Simulation summary

Crystal; Symmetry; System; Functional; Remark; Highest-frequency Γ mode without LO–TO splitting [cm⁻¹]
TaNb(PO₄)₃; R3c, rhombohedral; -; DFT-r2SCAN; "has imaginary modes; without LO-TO splitting"; 1235
ordered Rb₀.₅Na₃.₅CoO₃; C2/m, monoclinic; -; r2SCAN+U; without LO-TO splitting; 650
BeAg2GeS4; I-4; -; DFT-PBEsol; without LO-TO splitting; 526
LaLuCu₂O₂Se₂; P4mm, tetragonal; uniaxial strain ∥ [100]: -0.8%; r2SCAN+D4; without LO-TO splitting; 504